Computed values

Calculations on Sr2ZnHfS5 (Cmc21) with HSE06 + SOC yield a undoped Seebeck coefficient (a, 900 K) of -803 μV/K and a undoped Seebeck coefficient (b, 900 K) of 826 μV/K.
Calculations on monoclinic BaAgAuGeSe4 (C2) with r2SCAN + SOC (remark: The undoped crystal's own electrons and holes change the coefficient by 10 μV/K or more up to 10¹⁸ per cm³ at 600 K and up to 10¹⁹ at 900 K, and the second set's often at heavier doping and lower temperature too. Those values hang on the gap, and on giving electrons and holes the same relaxation time. r2SCAN usually makes a gap too narrow. HSE06 gives these bands a gap of 0.81 eV) yield a undoped Seebeck coefficient (best conducting, 300 K) of 400 μV/K, a undoped Seebeck coefficient (best conducting, 600 K) of 224 μV/K, a undoped Seebeck coefficient (best conducting, 900 K) of 165 μV/K, a undoped Seebeck coefficient (second, 300 K) of -104 μV/K, a undoped Seebeck coefficient (second, 600 K) of -65 μV/K and a undoped Seebeck coefficient (second, 900 K) of -42 μV/K.
Calculations on monoclinic Bi2MgS4 (C2/m) with r2SCAN + SOC yield a undoped Seebeck coefficient (900 K) of -294 μV/K.
Calculations on AgCuS (Cmcm) with r2SCAN + SOC (remark: The undoped crystal's own electrons and holes change the coefficient by 10 μV/K or more up to 10¹⁹ per cm³ at 600 K and up to 10²⁰ at 900 K, and the second set's often at heavier doping and lower temperature too. Those values, of which some even have their sign reversed, hang on the gap, and on giving electrons and holes the same relaxation time. r2SCAN usually makes a gap too narrow. HSE06 gives these bands a gap of 1.03 eV) yield a undoped Seebeck coefficient (a, 300 K) of 506 μV/K, a undoped Seebeck coefficient (a, 600 K) of 132 μV/K and a undoped Seebeck coefficient (a, 900 K) of 23 μV/K.
Calculations on monoclinic trisilver arsenate (Ag3AsO4) (C2/c) with HSE06 + SOC yield a undoped Seebeck coefficient (best conducting, 900 K) of -564 μV/K, a undoped Seebeck coefficient (second, 900 K) of -552 μV/K and a undoped Seebeck coefficient (third, 900 K) of -554 μV/K.
With r2SCAN + SOC, we obtain for HfRuIrAl (F-43m) (remark: The undoped crystal's own electrons and holes change the coefficient by 10 μV/K or more up to 10¹⁹ per cm³ at 300 K, up to 10¹⁹ at 600 K and up to 10²⁰ at 900 K, and the second set's often at heavier doping and lower temperature too. Those values, of which some even have their sign reversed, hang on the gap, and on giving electrons and holes the same relaxation time. HSE06 gives these bands a gap of 0.49 eV) a undoped Seebeck coefficient (300 K) of -6 μV/K, a undoped Seebeck coefficient (600 K) of -28 μV/K and a undoped Seebeck coefficient (900 K) of -20 μV/K.
With r2SCAN + SOC, we obtain for ZnGa4As4S (R3m) (remark: The undoped crystal's own electrons and holes change the coefficient by 10 μV/K or more up to 10¹⁸ per cm³ at 900 K, and the second set's often at heavier doping and lower temperature too. Those values hang on the gap, and on giving electrons and holes the same relaxation time. r2SCAN usually makes a gap too narrow. HSE06 gives these bands a gap of 1.32 eV) a undoped Seebeck coefficient (a, 600 K) of -482 μV/K, a undoped Seebeck coefficient (a, 900 K) of -361 μV/K, a undoped Seebeck coefficient (c, 600 K) of -856 μV/K and a undoped Seebeck coefficient (c, 900 K) of -612 μV/K.
With HSE06 + SOC, we obtain for orthorhombic Ca3GeO (Pnma) a undoped Seebeck coefficient (c, 900 K) of 22 μV/K.